Calculated properties

Y₃Ru₃Ga (space group #63) / DFT-r2SCAN / Ga 4p electron count per atom (filled states): 2.2 / occupied Ga 4p band centre relative to E_F: -2.76 eV
AgHfSi₂O₇ (space group #5) / DFT-r2SCAN / Ag 4d electron count per atom (filled states): 9.4 / centroid of the occupied Ag 4d PDOS (E_VBM = 0): -2.42 eV / Hf 5d electron count per atom (filled states): 1.7 / centroid of the occupied Hf 5d PDOS (E_VBM = 0): -3.77 eV / Si 3p electron count per atom (filled states): 0.9 / centroid of the occupied Si 3p PDOS (E_VBM = 0): -4.50 eV
Ba₂ZnIn₂ (space group #12) / DFT-r2SCAN / In 5p electron count per atom (filled states): 3.0 / occupied In 5p band centre relative to E_F: -1.42 eV
TiFe₂Pd₆ (space group #69) / DFT-r2SCAN / Ti 3d electron count per atom (filled states): 2.7 / occupied Ti 3d band centre relative to E_F: -2.86 eV / Fe 3d electron count per atom (filled states): 6.4 / occupied Fe 3d band centre relative to E_F: -3.91 eV / Pd 4d electron count per atom (filled states): 9.3 / occupied Pd 4d band centre relative to E_F: -3.21 eV
SrCa₂B₁₈ (space group #123) / DFT-r2SCAN / B 2p electron count per atom (filled states): 2.5 / occupied B 2p band centre relative to E_F: -4.53 eV
Tl₂Hg(SeO₃)₂ (space group #166) / DFT-r2SCAN / Se 4p electron count per atom (filled states): 2.2 / centroid of the occupied Se 4p PDOS (E_VBM = 0): -4.93 eV / O 2p electron count per atom (filled states): 4.9 / centroid of the occupied O 2p PDOS (E_VBM = 0): -2.75 eV
Ni₃Rh (space group #12) / DFT-r2SCAN / Ni 3d electron count per atom (filled states): 8.8 / occupied Ni 3d band centre relative to E_F: -2.27 eV / Rh 4d electron count per atom (filled states): 8.3 / occupied Rh 4d band centre relative to E_F: -3.20 eV
Ca₂Au₃InGe₄ (space group #115) / DFT-r2SCAN / Ge 4s electron count per atom (filled states): 1.6 / occupied Ge 4s band centre relative to E_F: -8.67 eV / Ge 4p electron count per atom (filled states): 3.2 / occupied Ge 4p band centre relative to E_F: -3.48 eV
Cu₂Mg₃(PO₄)₃ (space group #15) / r2SCAN+U / Cu 3d electron count per atom (filled states): 9.5 / centroid of the occupied Cu 3d PDOS (E_VBM = 0): -2.95 eV / P 3p electron count per atom (filled states): 1.0 / centroid of the occupied P 3p PDOS (E_VBM = 0): -6.54 eV / O 2p electron count per atom (filled states): 5.2 / centroid of the occupied O 2p PDOS (E_VBM = 0): -4.27 eV
Cs₂LiGeCl₅ (space group #36) / r2SCAN+rVV10 / Cs 5p electron count per atom (filled states): 6.0 / centroid of the occupied Cs 5p PDOS (E_VBM = 0): -6.71 eV / Ge 4s electron count per atom (filled states): 1.9 / centroid of the occupied Ge 4s PDOS (E_VBM = 0): -5.49 eV / Ge 4p electron count per atom (filled states): 1.5 / Cl 3p electron count per atom (filled states): 5.6
CsHgIBr2 (space group P21/m) / r2SCAN+rVV10 / Br 4p electron count per atom (filled states): 5.6 / centroid of the occupied Br 4p PDOS (E_VBM = 0): -1.22 eV
Tl₂PbZrSe₄ (space group #15) / r2SCAN+rVV10 / Tl 6s electron count per atom (filled states): 1.9 / centroid of the occupied Tl 6s PDOS (E_VBM = 0): -5.05 eV / Tl 6p electron count per atom (filled states): 1.0 / Pb 6s electron count per atom (filled states): 1.9 / centroid of the occupied Pb 6s PDOS (E_VBM = 0): -7.61 eV / Pb 6p electron count per atom (filled states): 1.6